Formula, Symmetry, Case, Method, Remark, Result
ScIr2SiB, I4mm, -, DFT-r2SCAN, -, absorption of a small sphere in water (400 to 700 nm) 17 μm²/μm³; absorption of a small sphere in water (700 to 1350 nm) 6.6 μm²/μm³
Ba4Nb2TeO12, R3m, hole trapped by its own lattice distortion, DFT-r2SCAN, -, trapping energy 0.74 eV; level above valence band 1.83 eV; distortion energy 1.09 eV; hopping barrier 0.21 eV
"interface of YGaO3 with KTa0.5Sb0.5O3, strained to SrTiO3 (001)", -, -, a dielectric-dependent hybrid+SOC, -, hole barrier from the first layer into the second 0.293 eV; theoretical first layer's gap 5.972 eV; theoretical second layer's gap 5.484 eV
RuNi3, I4/mmm, -, RPA@PBEsol, doubtful: it includes the strain energy of another functional's geometry, formation energy 0.12 eV per atom